DFT results

Within r²SCAN+rVV10, AlCrO4F (C2/c) is found to have a density of 3.26 g/cc, a formation energy ΔE<sub>cp</sub> relative to the most competing phases of -30 meV atom⁻¹ and a cohesive energy (E<sub>coh</sub>) of 5.37 eV per atom. Within r2SCAN, CsGdS<sub>2</sub>O<sub>8</sub> (P-3) is found to have an on-site magnetic moment m_Gd of 6.86 μ_B. MoBr3 (P63/mcm) was studied in r²SCAN+U+rVV10, where its pressure coefficient of the band gap dE_g/dP equals -107 meV/GPa, its theoretical volumetric deformation potential of the energy gap equals 1.41 eV, its theoretical hydrostatic deformation potential of the lowest direct gap (dE/d ln V) equals 1.30 eV, its logarithmic derivative of the magnetic moment with respect to volume equals 0.10 and its bulk modulus equals 13.2 GPa. Within r2SCAN, Mn<sub>5</sub>Ge<sub>3</sub> (I4/mcm) is found to have a density of 7.255 g/cc, an average nearest-neighbor distance ⟨d<sub>NN</sub>⟩ of 2.512 Å, a lattice parameter a of 9.476 Å, a c-axis length of 5.022 Å and an avg. 1NN shell distance (Mn site) of 2.732 Å. LaAgAu2 (Pmmn) was studied in r2SCAN, where its N_5d(E<sub>F</sub>) of La in states/(eV·La atom) equals 0.84, its N_4f(E<sub>F</sub>) of La in states/(eV·La atom) equals 0.091, its N_4d(E<sub>F</sub>) of Ag in states/(eV·Ag atom) equals 0.031 and its N_5d(E<sub>F</sub>) of Au in states/(eV·Au atom) equals 0.048. Within r2SCAN, half-Heusler FeTiSb is found to have a proportion of the positive part of the thermal expansion coefficient α at room temperature cancelled by phonons with Grüneisen parameter γ < 0, from the r2SCAN functional of 0.00 % and a mean linear thermal expansion coefficient at room temperature within the full quasi-harmonic approximation (r2SCAN) of 10.5 ppm/K. Within HSE06 + spin-orbit coupling, electrons as charge carriers in Mg(H<sub>2</sub>PO<sub>4</sub>)<sub>2</sub>·4H<sub>2</sub>O (P-1) is found to have a S (900 K, doping 1e+18 cm⁻³) of -548 uV/K, a S (900 K, doping 1e+19 cm⁻³) of -352 uV/K and a S (900 K, doping 1e+20 cm⁻³) of -168 uV/K. Ce<sub>2</sub>NaK<sub>3</sub>S<sub>6</sub> (C2/m) was studied in r²SCAN+rVV10, where its E<sub>f</sub> equals -1.84 eV per atom. IrNiBaO<sub>6</sub> (P312) was studied in r²SCAN+U and HSE06, where its high-frequency dielectric constant ε<sub>∞</sub> equals 6.66, its ionic part of the relative permittivity equals 7.47, its optical refractive index equals 2.58, its birefringence Δn equals 0.887, its normal-incidence reflectivity from ε<sub>∞</sub> equals 0.195 and its electronic part of the polarisability (α<sub>el</sub>) equals 19.9 Å³ per formula unit. Within PBEsol, ZrYSb (I4/mmm) is found to have a shear modulus of 45 GPa and a modulus of elasticity in tension of 115 GPa. Within r2SCAN, ScYF<sub>6</sub> (Fm-3m) is found to have a centroid of the Y-projected phonon DOS of 204 cm^-1, a centroid of the Sc-projected phonon DOS of 322 cm^-1 and a centroid of the F-projected phonon DOS of 249 cm^-1. CaLaRh2Al (Imm2) was studied in r2SCAN, where its average Bader volume of Ca equals 13.9 Å^3, its average Bader volume of La equals 23.0 Å^3, its average Bader volume of Rh equals 28.8 Å^3 and its average Bader volume of Al equals 12.6 Å^3. Cs2WBr2Cl4 (I4/mmm) was studied in r²SCAN+U+rVV10, where its effective mass of electrons equals 3.00 m₀. RbNaZrCl6 (P-31c) was studied in r²SCAN+rVV10, where its average Bader volume of Rb equals 29.0 Å^3, its average Bader volume of Na equals 9.0 Å^3, its average Bader volume of Zr equals 11.7 Å^3 and its average Bader volume of Cl equals 35.7 Å^3. Within r2SCAN, RhMgSb (Pnma) is found to have a N_4d(E<sub>F</sub>) of Rh in states/(eV·Rh atom) of 0.80, a N_5s(E<sub>F</sub>) of Sb in states/(eV·Sb atom) of 0.055 and a N_5p(E<sub>F</sub>) of Sb in states/(eV·Sb atom) of 0.54. Pt<sub>12</sub>NbMg<sub>3</sub> (P4/mmm) was studied in r2SCAN, where its occupation n_4d per Nb atom equals 4.1, its barycentre of the filled part of the Nb 4d band referenced to the Fermi energy equals -3.88 eV, its occupation n_5d per Pt atom equals 9.0 and its barycentre of the filled part of the Pt 5d band referenced to the Fermi energy equals -3.46 eV.